First-principles data

A substitutional Al impurity at the Ge site ($\mathrm{Al_{Ge}}$) in CaGeO$_{3}$ perovskite (space group Pnma) was studied in r2SCAN with HSE06 band edges, where its emission width at 300 K (electron capture at charge 0) equals 0.64 eV. A substitutional Cl impurity at the O site ($\mathrm{Cl_{O}}$) in rhombohedral La$_{3}$YO$_{6}$ (space group R$\bar{3}$) (18f site at (0.03, 0.21, 0.41)) was studied in r2SCAN with HSE06 band edges, where its emission width at 300 K (hole capture at charge 0) equals 0.59 eV. Within r2SCAN with HSE06 band edges, Sn on Mg's site in Mg2SnS4 (space group Pnma) (site 4a at 0 0 0) (remark: further charges may be stable) is found to have an emission width at 300 K (electron capture at charge +2) of 0.41 eV. A substitutional Nb impurity at the Ti site ($\mathrm{Nb_{Ti}}$) in monoclinic Sr$_{2}$TiO(PO$_{4}$)$_{2}$ (space group Cc) was studied in r2SCAN with HSE06 band edges (remark: further charges may be stable), where its emission width at 300 K (hole capture at charge 0) equals 0.69 eV. O on F's site in Sr2BN2F (space group Pnma) was studied in r2SCAN with HSE06 band edges (remark: further charges may be stable), where its emission width at 300 K (electron capture at charge 0) equals 0.48 eV. Within HSE06 hybrid DFT, a substitutional Ni impurity at the Al site ($\mathrm{Ni_{Al}}$) in AlN is found to have an emission width at 300 K (electron capture at charge 0) of 0.61 eV. A substitutional Ti impurity at the Al site ($\mathrm{Ti_{Al}}$) in YAG (Y$_{3}$Al$_{5}$O$_{12}$) (16a position with (x, y, z) = (0, 0, 0)) was studied in HSE06 hybrid DFT, where its emission width at 300 K (hole capture at charge 0) equals 0.75 eV. A substitutional Zr impurity at the Y site ($\mathrm{Zr_{Y}}$) in monoclinic YSc$_{3}$O$_{6}$ (space group P2$_{1}$/m) was studied in r2SCAN with HSE06 band edges (remark: further charges may be stable), where its emission width at 300 K (hole capture at charge 0) equals 0.59 eV. A substitutional S impurity at the F site ($\mathrm{S_{F}}$) in monoclinic Zr(PO$_{4}$)F (space group C2/c) was studied in r2SCAN with HSE06 band edges (remark: further charges may be stable), where its emission width at 300 K (electron capture at charge 0) equals 0.73 eV. A substitutional Eu impurity at the Mg site ($\mathrm{Eu_{Mg}}$) in olivine-type MgAl$_{2}$S$_{4}$ was studied in r2SCAN with HSE06 band edges, where its emission width at 300 K (electron capture at charge +1) equals 0.30 eV. A substitutional Sb impurity at the Sn site ($\mathrm{Sb_{Sn}}$) in stannite Cu$_{2}$CdSnS$_{4}$ (space group I$\bar{4}$2m) was studied in r2SCAN with HSE06 band edges, where its emission width at 300 K (hole capture at charge 0) equals 0.26 eV. Within r2SCAN with HSE06 band edges, O vacancy in scheelite LuNbO4 (space group I41/a) (remark: further charges may be stable) is found to have an emission width at 300 K (hole capture at charge +1) of 0.65 eV. A vacant Bi site ($\mathrm{Va_{Bi}}$) in rhombohedral LaMg$_{3}$Bi$_{3}$ (space group R$\bar{3}$) was studied in r2SCAN+rVV10 with HSE06 band edges, where its emission width at 300 K (hole capture at charge 0) equals 0.27 eV. Within r2SCAN with HSE06 band edges, a substitutional K impurity at the Ba site ($\mathrm{K_{Ba}}$) in monoclinic BaHI$_{3}$O$_{9}$ (space group P2$_{1}$/c) is found to have an emission width at 300 K (electron capture at charge 0) of 0.75 eV. A vacant In site ($\mathrm{Va_{In}}$) in orthorhombic Ba$_{2}$BiInSe$_{5}$ (space group Cmc2$_{1}$) was studied in r2SCAN+rVV10 with HSE06 band edges (remark: further charges may be stable), where its emission width at 300 K (hole capture at charge -3) equals 0.31 eV. Antisite Se on the Zn sublattice ($\mathrm{Se_{Zn}}$) in cubic ordered ZnSe$_{0.25}$S$_{0.75}$ (space group P$\bar{4}$3m) was studied in DD-RSH-CAM, where its emission width at 300 K (hole capture at charge -1) equals 0.65 eV. Within DD-RSH-CAM, a K interstitial ($\mathrm{K_{i}}$) in polar orthorhombic HfO$_{2}$ (space group Pca2$_{1}$) (remark: further charges may be stable) is found to have an emission width at 300 K (hole capture at charge 0) of 0.74 eV. Within r2SCAN+rVV10 with HSE06 band edges, a substitutional Re impurity at the W site ($\mathrm{Re_{W}}$) in orthorhombic ordered W$_{0.5}$Mo$_{0.5}$Se$_{2}$ (space group Cmm2) is found to have an emission width at 300 K (hole capture at charge 0) of 0.25 eV. V on Ga's site in GaAl3P4 (space group P-43m) was studied in r2SCAN with HSE06 band edges, where its emission width at 300 K (electron capture at charge +1) equals 0.25 eV. Within r2SCAN+rVV10 with HSE06 band edges, a substitutional Cr impurity at the Ga site ($\mathrm{Cr_{Ga}}$) in tetragonal Ga$_{4}$GeSb$_{2}$Te (space group I$\bar{4}$2m) is found to have an emission width at 300 K (electron capture at charge 0) of 0.20 eV. A substitutional Co impurity at the Zn site ($\mathrm{Co_{Zn}}$) in orthorhombic AgZnPS$_{4}$ (space group Pna2$_{1}$) was studied in r2SCAN with HSE06 band edges (remark: further charges may be stable), where its emission width at 300 K (hole capture at charge -1) equals 0.29 eV. Within r2SCAN with HSE06 band edges, a vacant Ba site ($\mathrm{Va_{Ba}}$) in monoclinic Ba$_{2}$WO$_{3}$F$_{4}$ (space group Cc) (4a position with (x, y, z) = (0, 0.12, 0)) is found to have an emission width at 300 K (electron capture at charge -1) of 0.82 eV. Within r2SCAN with HSE06 band edges, the Si self-interstitial ($\mathrm{Si_{i}}$) in reidite (ZrSiO$_{4}$) (space group I4$_{1}$/a) (remark: further charges may be stable) is found to have an emission width at 300 K (hole capture at charge +2) of 0.80 eV. O vacancy in B-Nb2O5 (space group C2/c) (site 8f at 0.11 0.45 0.97) was studied in DD-RSH-CAM (remark: further charges may be stable), where its emission width at 300 K (hole capture at charge +1) equals 0.76 eV. Within r2SCAN with HSE06 band edges, Pm on Mg's site in Mg2B2O5 (space group P-1) (site 2i at 0.23 0.21 0.35) is found to have an emission width at 300 K (hole capture at charge 0) of 1.00 eV.